[r2SCAN and r2SCAN+rVV10] Rb3NbS4 (Pnma): ε_inf = 3.57, lattice contribution to the static dielectric constant = 3.72, n = 1.89, optical birefringence = 0.031, sub-gap reflectivity R = 0.095, electronic polarizability volume = 27.7 Å³ per formula unit
[HSE06] NiIrF6 (R-3): ε_inf = 2.85, n = 1.69, optical birefringence = 0.032, sub-gap reflectivity R = 0.065, electronic polarizability volume = 8.82 Å³ per formula unit